BaNi2Cu3 (space group Cmcm), Mn substituting for Ni, 1 in 8 | r2SCAN | density of states within about 0.4 eV of the Fermi energy: 0.569 states/eV per atom | spin polarisation in the vicinity of the Fermi level: -23.95 % | net spin magnetic moment per cell: 6.301 Bohr magnetons | maximum spin magnetic moment on a single atom: 3.934 Bohr magnetons
BaLaAl$_2$Ge$_2$ (space group No. 164), substitutional mercury impurity at the aluminum site, 1 out of 8 | vdW-DF-cx | density of states within about 0.4 eV of the Fermi energy: 0.451 states/eV per atom
Ti$_5$Co$_6$Ni (space group No. 71), pressurized to 1.5 GPa | r2SCAN | density of states within about 0.4 eV of the Fermi energy: 0.732 states/eV per atom
HfRh$_2$Zn (space group No. 225), substitutional platinum impurity at the rhodium site, 1 out of 16 | r2SCAN | density of states within about 0.4 eV of the Fermi energy: 0.339 states/eV per atom
L12 TaRh3 (space group Pm-3m) | optB88-vdW | density of states within about 0.4 eV of the Fermi energy: 0.629 states/eV per atom
La$_2$AgAuGa$_4$ (space group No. 38) | PBEsol | density of states within about 0.4 eV of the Fermi energy: 0.380 states/eV per atom | Hill-averaged shear modulus G$_H$: 45.38 GPa | modulus of elasticity (Hill average): 115.5 GPa | highest phonon frequency at q = 0 for the cell used in the calculation: 212.2 1/cm | mixing energy relative to LaAuGa$_2$ and LaAgGa$_2$ in the Cmcm structure: 2.077 meV/atom | VRH Poisson's ratio: 0.273
orthorhombic perovskite SrNbO$_3$ | PBEsol | density of states within about 0.4 eV of the Fermi energy: 0.270 states/eV per atom
Y4ScSe4 (space group I4/m), La substituting for Y, 1 in 16 | vdW-DF3-opt1 | density of states within about 0.4 eV of the Fermi energy: 0.671 states/eV per atom
MnPd$_{12}$Au$_3$ (space group No. 123), neutral antisite palladium on the gold sublattice (site 1 of 2), 32-atom simulation cell | PBEsol | density of states within about 0.4 eV of the Fermi energy: 1.295 states/eV per atom | maximum spin magnetic moment on a single atom: 3.907 Bohr magnetons
CaNi$_4$Sn$_2$ (space group No. 140), substitutional gallium impurity at the tin site, 1 out of 8 | AM05 | density of states within about 0.4 eV of the Fermi energy: 0.731 states/eV per atom
SrCoGa5 (space group P4/mmm), Hf substituting for Sr, 1 in 4 | PBEsol | density of states within about 0.4 eV of the Fermi energy: 0.349 states/eV per atom
CaTi2O4 (space group Cmcm) | SG4 | density of states within about 0.4 eV of the Fermi energy: 0.423 states/eV per atom
RuIrCu$_2$Al$_8$ (space group No. 21), substitutional zinc impurity at the aluminum site (next to 11 Al, 2 Cu, 1 Ir and 1 Ru), 1 out of 24 | HSE06 | density of states within about 0.4 eV of the Fermi energy: 0.304 states/eV per atom
Zr$_4$ZnInC$_2$ (space group No. 187), substitutional cadmium impurity at the zinc site, 1 out of 4 | HSE06 | density of states within about 0.4 eV of the Fermi energy: 0.409 states/eV per atom
YGaAl$_2$ (space group No. 123), substitutional indium impurity at the aluminum site, 1 out of 16 | PBEsol | density of states within about 0.4 eV of the Fermi energy: 0.340 states/eV per atom
ZrTi2ZnIn2 (space group I4/mmm) | BEEF-vdW | density of states within about 0.4 eV of the Fermi energy: 0.937 states/eV per atom | mixing energy relative to Zr$_3$ZnIn$_2$ and Ti$_3$ZnIn$_2$ in the P4/mmm structure: 7.740 meV/atom
Sc$_2$In$_3$YP$_6$ (space group No. 156) | SCAN | density of states within about 0.4 eV of the Fermi energy: 0.174 states/eV per atom
Mg$_3$Pd (space group No. 185), neutral palladium vacancy, 24-atom simulation cell | HSE06 | density of states within about 0.4 eV of the Fermi energy: 0.365 states/eV per atom
HfZr2Co9 (space group R-3m), +2% biaxial strain in the (0001) plane | r2SCAN | density of states within about 0.4 eV of the Fermi energy: 1.464 states/eV per atom | strain energy: 13.35 meV/atom | mean biaxial stress (tension positive): 7.914 GPa
La4Au2Ag3 (space group P-3m1), neutral Au-on-La antisite (7-fold site), 36-atom cell | HSE06 | density of states within about 0.4 eV of the Fermi energy: 0.596 states/eV per atom
Hf7AlC2N2 (space group Pmm2), +3% biaxial strain in the (001) plane | PBEsol | density of states within about 0.4 eV of the Fermi energy: 0.500 states/eV per atom | strain energy: 33.01 meV/atom | mean biaxial stress (tension positive): 11.09 GPa
Nb6PtAl (space group Pm-3), neutral Nb-on-Al antisite, 32-atom cell | HSE06 | density of states within about 0.4 eV of the Fermi energy: 0.899 states/eV per atom
triclinic CuWO$_4$ (space group No. 2), +3% strain applied along the [001] axis | SOGGA | density of states within about 0.4 eV of the Fermi energy: 0.356 states/eV per atom | strain energy: 1.841 meV/atom | longitudinal stress in uniaxial tension (+) or compression (−): 2.074 GPa
Sc$_8$BiSbTe$_6$ (space group No. 42), +2% [010] uniaxial strain, lateral dimensions fixed | HSE06 | density of states within about 0.4 eV of the Fermi energy: 0.469 states/eV per atom